Calculations on La2PdCu (P4/mmm, no. 123) with GAM yield a cell volume of 104.7 Å³, a number of formula units Z of 1 and a volume per atom of 26.18 Å³. With r2SCAN, we obtain for K6SrBi (P4/nmm, no. 129) a cell volume (Z = 2) of 1067 Å³ and a volume per atom of 66.70 Å³. Calculations on CaGaGeH (P3m1, no. 156) with r2SCAN yield a cell volume (Z = 1) of 69.98 Å³. Calculations on LaOI (P4/nmm, no. 129) with PBEsol yield a cell volume (Z = 2) of 155.8 Å³.